Computed values

When PbAg2Se2 in P-3m1 is calculated with DFT (r2SCAN), the lowest zone-center optical phonon frequency (negative if imaginary) is 43.45 1/cm, the mean coefficient of linear thermal expansion at room temperature is 22.54 10⁻⁶/K, the in-plane (⊥ c) coefficient of linear thermal expansion at room temperature is 29.87 10⁻⁶/K, the αc at room temperature is 7.874 10⁻⁶/K, the average Grüneisen parameter at room temperature is 2.341 and the isobaric heat capacity at room temperature is 128.55 J/(mol K). When MgZrIrGa in F-43m is calculated with DFT (PBEsol), the lowest zone-center optical phonon frequency (negative if imaginary) is 137.1 1/cm, the mean coefficient of linear thermal expansion at room temperature is 10.37 10⁻⁶/K, the average Grüneisen parameter at room temperature is 1.980, the isobaric heat capacity at room temperature is 94.20 J/(mol K), the absolute entropy at 298.15 K is 127.92 J/(mol K) and the refractive index difference ne − no is 0.000. When Al2B3N4As in Imm2 is calculated with PET-OMAD-S (machine-learned potential), the lowest zone-center optical phonon frequency (negative if imaginary) is 161.8 1/cm, the mean coefficient of linear thermal expansion at room temperature is 3.817 10⁻⁶/K, the average Grüneisen parameter at room temperature is 0.961, the isobaric heat capacity at room temperature is 144.6 J/(mol K) and the absolute entropy at 298.15 K is 104.0 J/(mol K). When tantalum diarsenide (TaAs2) in C2/m is calculated with DFT (r2SCAN), the lowest zone-center optical phonon frequency (negative if imaginary) is 129.1 1/cm, the mean coefficient of linear thermal expansion at room temperature is 6.712 10⁻⁶/K, the average Grüneisen parameter at room temperature is 1.342, the isobaric heat capacity at room temperature is 70.56 J/(mol K) and the absolute entropy at 298.15 K is 91.35 J/(mol K). When defect chalcopyrite cadmium gallium sulfide (CdGa2S4) in I-4 is calculated with PET-OMAD-S (machine-learned potential), the lowest zone-center optical phonon frequency (negative if imaginary) is 81.34 1/cm, the mean coefficient of linear thermal expansion at room temperature is 7.330 10⁻⁶/K, the average Grüneisen parameter at room temperature is 0.527, the isobaric heat capacity at room temperature is 158.06 J/(mol K) and the absolute entropy at 298.15 K is 215.11 J/(mol K). When it is measured, the heat capacity is 162 J/(mol K) (300 K) and the standard entropy is 226.1 J/(mol K) (298 K, heat capacity integration). When B19 VPt in Pmma is calculated with DFT (r2SCAN), the lowest zone-center optical phonon frequency (negative if imaginary) is 83.36 1/cm, the mean coefficient of linear thermal expansion at room temperature is 8.655 10⁻⁶/K, the average Grüneisen parameter at room temperature is 2.372, the isobaric heat capacity at room temperature is 49.14 J/(mol K) and the absolute entropy at 298.15 K is 65.76 J/(mol K). We ran PET-OMAD-S (machine-learned potential) on L11 PtPd and found that its lowest zone-center optical phonon frequency (negative if imaginary) is 109.2 1/cm, its mean coefficient of linear thermal expansion at room temperature is 11.47 10⁻⁶/K, its in-plane (⊥ c) coefficient of linear thermal expansion at room temperature is 9.704 10⁻⁶/K, its αc at room temperature is 15.00 10⁻⁶/K, its average Grüneisen parameter at room temperature is 3.041 and its isobaric heat capacity at room temperature is 49.40 J/(mol K). We ran PET-OMAD-S (machine-learned potential) on CSi7 in Pmm2 and found that its lowest zone-center optical phonon frequency (negative if imaginary) is 106.7 1/cm, its mean coefficient of linear thermal expansion at room temperature is 1.737 10⁻⁶/K, its average Grüneisen parameter at room temperature is 0.292, its isobaric heat capacity at room temperature is 152.64 J/(mol K) and its absolute entropy at 298.15 K is 144.40 J/(mol K). When AuCu2 in Immm is calculated with DFT (PBEsol), the lowest zone-center optical phonon frequency (negative if imaginary) is 114.5 1/cm, the mean coefficient of linear thermal expansion at room temperature is 14.04 10⁻⁶/K, the average Grüneisen parameter at room temperature is 2.361, the isobaric heat capacity at room temperature is 74.52 J/(mol K) and the absolute entropy at 298.15 K is 112.56 J/(mol K). When ScInTe2 in R-3m is calculated with DFT (r2SCAN), the lowest zone-center optical phonon frequency (negative if imaginary) is 48.44 1/cm, the mean coefficient of linear thermal expansion at room temperature is 24.06 10⁻⁶/K, the in-plane (⊥ c) coefficient of linear thermal expansion at room temperature is 14.11 10⁻⁶/K, the αc at room temperature is 43.97 10⁻⁶/K, the average Grüneisen parameter at room temperature is 1.877 and the isobaric heat capacity at room temperature is 101.52 J/(mol K). When ordered CdSe0.5Te0.5 in P3m1 is calculated with DFT (PBEsol), the lowest zone-center optical phonon frequency (negative if imaginary) is 31.29 1/cm, the mean coefficient of linear thermal expansion at room temperature is 4.206 10⁻⁶/K, the in-plane (⊥ c) coefficient of linear thermal expansion at room temperature is 5.106 10⁻⁶/K, the αc at room temperature is 2.406 10⁻⁶/K, the average Grüneisen parameter at room temperature is 0.448 and the isobaric heat capacity at room temperature is 48.54 J/(mol K). We ran DFT (r2SCAN) on NbCu in P4/mmm and found that its lowest zone-center optical phonon frequency (negative if imaginary) is 182.2 1/cm, its mean coefficient of linear thermal expansion at room temperature is 9.727 10⁻⁶/K, its average Grüneisen parameter at room temperature is 1.863, its isobaric heat capacity at room temperature is 49.24 J/(mol K) and its absolute entropy at 298.15 K is 67.66 J/(mol K).